Cu1 Si1 Ta1 [Pnma] was studied in DFT (r2SCAN), where its volume-normalized absorption cross section of a small nanosphere in water (400–700 nm) equals 13 μm²/μm³ and its volume-normalized absorption cross section of a small nanosphere in water (700–1350 nm) equals 5.2 μm²/μm³. The 119Sn Mössbauer spectrum of Cu5Sn [F-43m] was studied in DFT (r2SCAN), where its Sn IS vs. CaSnO3 or SnO2 equals 1.67 mm/s and its ΔE_Q(Sn) equals 0.00 mm/s. As1 O8 V1 Y2 [I-4m2] (at 300 K) was studied in DFT (r2SCAN), where its frequency at 50% cumulative lattice thermal conductivity equals 75 cm-1 and its frequency at 90% cumulative lattice thermal conductivity equals 191 cm-1. Within optB86b-vdW, B2 Ce1 Co3 [P6/mmm] is found to have a magnetic moment per atom of 0.0 Bohr magnetons per atom. Ca5 Ge1 Si2 [I4/mcm] was studied in DFT (r2SCAN), where its average Bader charge of Ca equals 1.32 e, its average Bader charge of Ge equals -2.64 e and its average Bader charge of Si equals -1.97 e. LiSmPd2P2 [P-3m1] was studied in PET-OMat-S (machine-learned potential), where its Voigt–Reuss–Hill shear modulus equals 40.50 GPa, its polycrystalline Young's modulus (Hill) equals 108.2 GPa, its single-crystal elastic constant C11 equals 190.1 GPa, its single-crystal elastic constant C12 equals 90.48 GPa, its single-crystal elastic constant C13 equals 71.59 GPa and its single-crystal elastic constant C33 equals 150.9 GPa. The 119Sn Mössbauer spectrum of Ca1 Pb2 Se4 Sn1 [P2/m] was studied in r2SCAN+rVV10, where its Sn IS vs. CaSnO3 or SnO2 equals 3.79 mm/s, its ΔE_Q(Sn) equals -0.05 mm/s, its EFG V_zz (Sn) equals 0.63 ×10²¹ V/m² and its tin electric field gradient (EFG) asymmetry parameter equals 0.14. Within r2SCAN, against HSE06's band edges, copper incorporated on the silver sublattice (Cu(Ag)) in tetragonal AgInS2 is found to have an E_C − E_D of 1.29 eV, a trap depth of the deepest defect level, relative to the nearest band edge of 0.18 eV, a defect emission peak energy of 1.13 eV and a classical barrier for nonradiative carrier capture of 1.92 eV. Within AM05, ScHfZn4 [P4/mmm] is found to have a density of electronic states g(E) within roughly 0.2 eV on either side of the Fermi level of 0.666 states/eV per atom. AgMnI4 [I-4] was studied in r2SCAN+U+rVV10, where its EFG V_zz (I) equals -20.0 ×10²¹ V/m², its iodine electric field gradient (EFG) asymmetry parameter equals 0.68, its unsigned quadrupole coupling constant (QCC) of I equals 332 MHz and its I NQR frequency ν_NQR (highest line) equals 92.8 MHz. C8H16CuN8Pt [P-1] was studied in r2SCAN+rVV10, where its bulk modulus divided by modulus of rigidity equals 2.08, its longitudinal sound velocity equals 3.04 km/s, its shear wave velocity equals 1.65 km/s, its average elastic wave velocity v_m equals 1.84 km/s, its Debye temperature equals 257 K and its κ_L,min equals 0.78 W/m·K. Cu2 Mn3 O8 [C2/m] was studied in hybrid DFT (HSE06), where its calculated E_g (direct) equals 2.68 eV. Within DFT (r2SCAN), Mn2Pd8Te [Immm] is found to have a maximum spin moment within an atomic sphere of 4.25 μ_B. Within DFT (r2SCAN), B2 CaCd [Pm-3m] (remark: metallic, and in good metals electrons carry most of the heat) is found to have a bulk modulus divided by modulus of rigidity of 1.74, a longitudinal sound velocity of 3.68 km/s, a shear wave velocity of 2.10 km/s, an average elastic wave velocity v_m of 2.33 km/s, a Debye temperature of 229 K and a κ_L,min of 0.48 W/m·K. Within PET-OMat-S (machine-learned potential), P2 Pd2 Zr1 [P-3m1] is found to have a volume of 17 Å³ per atom. Ba8 O24 Ti7 Zr1 [I4mm] was studied in DFT (r2SCAN), where its band gap pressure coefficient equals 12.3 meV/GPa, its calculated bandgap volume deformation potential α_V equals -1.50 eV and its bulk modulus under hydrostatic loading equals 122 GPa.